First-principles data

trigonal GaSiTe3 [No. 162], temperature: 300 K by r²SCAN+rVV10 → frequency ω at which the normalized cumulative κL reaches 50% 26 1/cm, frequency ω at which the normalized cumulative κL reaches 90% 71 1/cm